{"formula": "Ti2RhIrAs2", "sg": "#6", "case": "H interstitial defect, at the allowed chemical potentials that minimize its formation energy", "xc": "r²SCAN with HSE06 band edges", "formation energy E_f of the defect with charge +1 for a Fermi level at the top of the valence band [eV]": 1.12, "formation energy E_f of the defect with charge 0 for a Fermi level at the top of the valence band [eV]": 2.73, "formation energy E_f of the defect with charge -1 for a Fermi level at the top of the valence band [eV]": 3.27}
{"formula": "PbZn3TeSe3", "sg": "#6", "xc": "MACE-MPA-0 (machine-learned potential)", "ΔE_f [eV/atom]": -0.5}
{"formula": "Sc2MgGa", "sg": "#225", "xc": "LDA", "density of states within about 0.4 eV of the Fermi energy [states/eV per atom]": 0.718}
{"formula": "La2Pd3Al2(061) slab", "sg": "#63", "xc": "r2SCAN", "work function [eV]": 3.4}
{"formula": "LiLaMg11", "sg": "#12", "xc": "r2SCAN", "lanthanum 5d density of states at the Fermi energy per eV per lanthanum atom": 1.35, "lanthanum 4f density of states at the Fermi energy per eV per lanthanum atom": 0.080}
{"formula": "TlSnHF6", "sg": "#1", "xc": "r2SCAN", "average electron effective mass [m_0]": 0.86}
{"formula": "TiSi2(001) (Fddd)/trigonal CaMg2N2(0001) interface", "xc": "r²SCAN+rVV10", "closest atomic contact across the interface [angstrom]": 1.91, "interface dipole potential step ΔV [eV]": 1.83}
{"formula": "Cu2ZnSiSe2S2", "sg": "C2", "case": "(110) surface, ending in half a plane of Se over Cu and, on the other side, ending in half a plane of Se over Zn", "xc": "r2SCAN", "mean specific surface energy [J/m²]": 0.62, "energy of occupied surface states above the valence band maximum [eV]": 0.18, "onset of empty surface states below the bulk CB edge [eV]": 0.63, "mean direction-averaged surface stress (tensile positive) [N/m]": -0.1}